## FeCo7 (Fm-3m), -2% biaxial strain in the (001) plane
PBEsol+DMFT results
coefficient of the T-linear term in the electronic heat capacity: 94.80 mJ/(mol K²)

## W3NiB3 (Cmcm)
r2SCAN results
energy above the ground-state hull: 0.0 meV per atom
atomization energy per atom: 7.17 eV atom⁻¹
DOS at EF: 0.28 per eV per atom
unrenormalized Sommerfeld coefficient γ0: 4.62 mJ/(mol K²)
crystal density: 14.85 g cm⁻³
formation enthalpy with spin-orbit coupling: -0.425 eV atom⁻¹

## La2Rh4GeSi3 (P-4m2)
r2SCAN results
energy above the ground-state hull: 43 meV per atom
atomization energy per atom: 5.80 eV atom⁻¹
DOS at EF: 0.55 per eV per atom
unrenormalized Sommerfeld coefficient γ0: 13.1 mJ/(mol K²)
crystal density: 7.90 g cm⁻³

## a-SiO2-SrO-K2O (22.8 mol% SrO and 8.7 mol% K2O, balance SiO2)
r²SCAN+rVV10 results
remark: a learned potential made the glass
S_vib(300 K): 2.25 k_B per atom
zero-point energy per atom: 87.9 meV per atom

## CuAg4In (P4/mmm)
r2SCAN results
energy above the ground-state hull: 82 meV per atom
atomization energy per atom: 2.92 eV atom⁻¹
DOS at EF: 0.29 per eV per atom
unrenormalized Sommerfeld coefficient γ0: 4.08 mJ/(mol K²)
crystal density: 9.80 g cm⁻³

## PtGa2Al (Cmcm)
r2SCAN results
energy above the ground-state hull: 90 meV per atom
atomization energy per atom: 4.26 eV atom⁻¹
DOS at EF: 0.26 per eV per atom
unrenormalized Sommerfeld coefficient γ0: 2.44 mJ/(mol K²)
crystal density: 9.16 g cm⁻³
formation enthalpy with spin-orbit coupling: -0.514 eV atom⁻¹

## a-N0.38H0.32Si0.3 (2.522 g/cm3)
r²SCAN+rVV10 results
remark: a learned potential made the glass
S_vib(300 K): 1.072 k_B per atom
zero-point energy per atom: 161 meV per atom

## FeNiIr (Imm2)
r2SCAN results
energy above the ground-state hull: 118 meV per atom
atomization energy per atom: 5.51 eV atom⁻¹
DOS at EF: 0.93 per eV per atom
unrenormalized Sommerfeld coefficient γ0: 6.60 mJ/(mol K²)
crystal density: 13.72 g cm⁻³
formation enthalpy with spin-orbit coupling: -0.041 eV atom⁻¹

## HfNi3Ga2 (P6_3/mmc)
r2SCAN results
energy above the ground-state hull: 9 meV per atom
atomization energy per atom: 4.87 eV atom⁻¹
DOS at EF: 0.64 per eV per atom
unrenormalized Sommerfeld coefficient γ0: 9.06 mJ/(mol K²)
crystal density: 10.23 g cm⁻³
formation enthalpy with spin-orbit coupling: -0.533 eV atom⁻¹

## LiAuF4 (C2/c)
r2SCAN results
heat capacity Cv at 50 K: 29.4 J/(mol K)
heat capacity Cv at 100 K: 61.2 J/(mol K)
heat capacity Cv at 200 K: 103.2 J/(mol K)
heat capacity Cv at 298 K: 123.0 J/(mol K)
heat capacity Cv at 600 K: 141.6 J/(mol K)
heat capacity Cv at 1000 K: 146.4 J/(mol K)

## Sc4Pd2Al (R-3m), (0001) slab, film 7.3 angstroms in thickness
PBEsol+DMFT results
coefficient of the T-linear term in the electronic heat capacity: 15.407 mJ/(mol K²)

## NO2F (nitryl fluoride) (Cmcm)
a learned potential, harmonic, on a structure that the potential relaxed and DFT didn't results
edge ratio ν_high/ν_low of the lowest-lying vibrational band gap predicted by an ML potential (1 for a gapless spectrum): 1.18
ZPE (MLIP): 97.0 meV per atom
vibrational entropy at 298 K from a machine-learning potential: 115.2 J/(mol K)

## ZrTiMo14 (Cmmm)
r2SCAN results
energy above the ground-state hull: 39 meV per atom
atomization energy per atom: 5.61 eV atom⁻¹
DOS at EF: 0.50 per eV per atom
unrenormalized Sommerfeld coefficient γ0: 18.7 mJ/(mol K²)
crystal density: 9.65 g cm⁻³

## Fe3Al5 (Cmmm)
PBEsol+DMFT results
coefficient of the T-linear term in the electronic heat capacity: 24.248 mJ/(mol K²)

## Sr2Pd3PtBi4 (P-4m2)
r²SCAN+rVV10 results
energy above the ground-state hull: 22 meV per atom
atomization energy per atom: 3.97 eV atom⁻¹
DOS at EF: 0.45 per eV per atom
unrenormalized Sommerfeld coefficient γ0: 10.6 mJ/(mol K²)
crystal density: 10.05 g cm⁻³
formation enthalpy with spin-orbit coupling: -0.561 eV atom⁻¹

## AuSn4Te5 (I4/mmm)
r²SCAN+rVV10 results
energy above the ground-state hull: 59 meV per atom
atomization energy per atom: 3.20 eV atom⁻¹
DOS at EF: 0.33 per eV per atom
unrenormalized Sommerfeld coefficient γ0: 7.8 mJ/(mol K²)
crystal density: 7.34 g cm⁻³
formation enthalpy with spin-orbit coupling: -0.168 eV atom⁻¹